DFT results

Compound	Symmetry	Case	Theory	Remark	Result
La₂O₂(O₂)	C2/m	carbon substituting for oxygen, crystallographic site 4i, (x, y, z) = (0.43, 0, 0.57)	r²SCAN with HSE06 band edges	-	ZPL of the conduction-band-to-defect transition (initial charge state +1) 2.80 eV; dFC (electron capture, initial charge state +1) 0.95 eV; average phonon energy ⟨ħω⟩ for electron trapping at a defect of charge +1 119 meV; classical nonradiative multiphonon (NMP) barrier for electron capture in charge state +1 0.91 eV; peak photon energy emitted if electron capture by the +1 charge state is radiative 1.86 eV; free-to-bound emission linewidth at 300 K (electron capture in charge state +1) 0.80 eV
cubic KCdF₃	-	same cell size and shape as RbCdF₃	MS-B86bl	-	conduction-band effective mass 0.46 m0
BaSrLa₂Co₄O₁₀	I4/mmm	-	BEEF-vdW	doubtful: it includes the strain energy of another functional's geometry	ΔEf -2.06 eV atom⁻¹
niobium iron arsenide NbFeAs	Pnma	-	r2SCAN	-	percent a-axis strain at 1% volumetric strain 0.25; Δb/b (%) per 1% ΔV/V 0.28; percent c-axis strain at 1% volumetric strain 0.48
Tl2Ag(CO3)2	C2/m	-	r2SCAN	-	energy above the hull (EAH) 26 meV/atom; cohesive energy (E_coh) 4.67 eV atom⁻¹; mass density 6.16 g cm⁻³; ΔHf (incl. SOC) -1.059 eV atom⁻¹
hexagonal YSi₂(101̄0) on top of tetragonal Cu₂ZnSnSe₄(100)	-	-	r²SCAN+rVV10 with HSE06 band edges	this method failed a lab check: a barrier's change between two metals on one substrate	φBn 0.14 eV; φBp 0.62 eV
NaGe₃P₃	Pmc2₁	-	r2SCAN	-	K0 33 GPa
AgInGaAsS2	Imm2	(001) surface	r2SCAN	-	γ_surf 0.32 J m⁻²